C6H8Cl2N4O8 [P21/c, no. 14] by r2SCAN+rVV10 → n(N 2p) per atom summed over filled states 3.4, occupied N 2p band center relative to the valence band maximum -6.66 eV, n(Cl 3p) per atom summed over filled states 1.4, occupied Cl 3p band center relative to the valence band maximum -7.73 eV
Ba3Zn2Ge4 [C2/m] by DFT-r2SCAN → n(Ge 4p) per atom summed over filled states 3.7, barycentre of the filled part of the Ge 4p band referenced to the Fermi energy -2.36 eV
C15H12Ag2N4O6S [P-1, no. 2] by r2SCAN+rVV10 → n(N 2p) per atom summed over filled states 2.7, occupied N 2p band center relative to the valence band maximum -6.20 eV, n(H 1s) per atom summed over filled states 0.7, occupied H 1s band center relative to the valence band maximum -6.25 eV, n(S 3p) per atom summed over filled states 3.9, occupied S 3p band center relative to the valence band maximum -4.21 eV
BaAcCrO4 [I4mm, no. 107] by r2SCAN+U → n(Ba 5p) per atom summed over filled states 5.8, occupied Ba 5p band center relative to the valence band maximum -10.99 eV, n(Cr 3d) per atom summed over filled states 4.1, occupied Cr 3d band center relative to the valence band maximum -2.11 eV, n(Ac 6d) per atom summed over filled states 1.1, occupied Ac 6d band center relative to the valence band maximum -2.94 eV